Calculations on the crystalline TaW/a-ZrO₂ interface, interfacial oxygen 2 nm⁻² with DFT (r2SCAN) (remark: a learned potential made the glass; this method failed its lab check) yield an eWF of 3.784 eV.

With DFT (r2SCAN), we obtain for tetragonal Y₂NbRu₅B₂ (space group P4/mbm) (remark: metallic, and in good metals electrons carry most of the heat) a B/G of 2.06, a longitudinal acoustic velocity of 6.18 km/s, a transverse speed of sound of 3.36 km/s, a Debye velocity of 3.74 km/s, a T_D of 458 K and a minimum lattice thermal conductivity of 1.2 W/mK.

With r²SCAN+rVV10, we obtain for the 189Os Mössbauer spectrum of monoclinic Tl₂OsBr₄F₂ (space group C2/m) an Os isomer shift relative to a ¹⁸⁹Ir source of 0.97 mm/s.

With r²SCAN+rVV10, we obtain for MnGe2Te4 (space group R-3m) an energy of exfoliation of 21.3 meV/Å² and an exfoliation energy per unit area without the van der Waals term of 5.65 meV/Å².

Calculations on tetragonal CoNiP (space group P4/nmm) with DFT (r2SCAN) yield an absorption cross section per unit volume of a small sphere in water from 400 to 700 nm of 15 μm²/μm³ and an absorption cross section per unit volume of a small sphere in water from 700 to 1350 nm of 3.8 μm²/μm³.

With PBEsol+SOC, we obtain for W substituting for U in YUO4 (space group I41/amd) (1 in 4) a net magnetic moment of the simulation cell (spin only) of 3.038 μ_B, a largest single-site spin moment (m_max) of 0.988 μ_B and a largest magnitude of the atomic orbital moment μ_L of 1.061 μ_B.

With r²SCAN+U, we obtain for tetragonal Zn₂MnO₄ (space group P4₃22) (at 300 K) a cubic force at classical thermal amplitudes (% of harmonic) of 15, a four-phonon scattering as a percentage of all scattering of heat-carrying phonons of 5 and a wave-like tunneling share of κ_L in percent of 4.

Calculations on tetragonal BiInSbO₆ (space group P4₂nm) with DFT (r2SCAN) yield a DOS at E_F with SOC of 0.24 per eV per atom.